Computed values

At the DFT-r2SCAN level, Ni4TiSi3 in Cmm2, orthorhombic shows a unit cell volume (Z = 2) of 187.0 Å³.

At the r2SCAN+D3(BJ) level, Sc3AuO6 in P-1, triclinic shows a unit cell volume (10 atoms) of 113.4 Å³.

At the AM05 level, KNO2 in Imm2 shows a unit cell volume of 149.3 Å³ and a number of atoms in the cell of 8.

At the DFT-r2SCAN level, Sc4MgRh in F-43m, cubic shows a unit cell volume of 2129 Å³ and a number of formula units Z of 16.

At the SevenNet-0 (machine-learned potential) level, CrAu5 in C2/m, monoclinic (remark: doubtful: it relaxed to a cell whose proportions differ from the given one's by over 8%) shows a unit cell volume (12 atoms) of 216.4 Å³.

According to r2SCAN+U, rutile MnF2 in P42/mnm has a unit cell volume of 79.26 Å³ and a number of atoms in the cell of 6.

According to r2SCAN+rVV10, Cu2NpCl6 in P2_1/c, monoclinic has a unit cell volume of 430.4 Å³ and a number of formula units Z of 2.

At the SevenNet-l3i5 (machine-learned potential) level, BaZnO2 in P3_121, trigonal shows a unit cell volume (12 atoms) of 210.8 Å³ and a volume per atom of 17.57 Å³.